Calculated properties

crystal; space group; system; method; result
Na₃SnSi₃O₉F; C2/m; -; DFT-r2SCAN; "vibrational contribution to the free energy at 50 K 81 meV per atom; vibrational contribution to the free energy at 100 K 80 meV per atom; vibrational contribution to the free energy at 200 K 71 meV per atom; vibrational contribution to the free energy at 298 K 56 meV per atom; vibrational contribution to the free energy at 600 K -24 meV per atom; vibrational contribution to the free energy at 1000 K -184 meV per atom"
Ge₅Si₇; Pmm2; P substitutional on Si (site 3 of 7), 1 of 28 replaced; DFT-r2SCAN; "lattice parameter a 3.906 Å; cell length b 3.921 Å; unit-cell edge length c 16.51 Å; mean distance between the dopant and its 4 nearest neighbours 2.412 Å; relative change in volume per atom -0.270 %"